Simulation summary

Formula	Space group	Method	Remark	Formation enthalpy [eV per atom]
Ti2C	P-3m1	WC	doubtful: it includes the strain energy of another functional's geometry	-0.67
monoclinic Th(AsO4)Cl	C2/m, monoclinic	r²SCAN	-	-2.54
Y6GeSe4	Cmcm	r2SCAN+rVV10	-	-1.71
orthorhombic Nb2Rh	Fmmm, orthorhombic	HSE06	-	-0.32
Zr2WAl2	P4/mbm	r2SCAN+SOC	-	-0.26
monoclinic Mg4Ag3Ga4	C2/m, monoclinic	r²SCAN	-	-0.13
rhombohedral Ni3Be2Si2	R3m, rhombohedral	r²SCAN	-	-0.46
orthorhombic RbHg2AlSe4	I222, orthorhombic	r2SCAN+rVV10	-	-0.78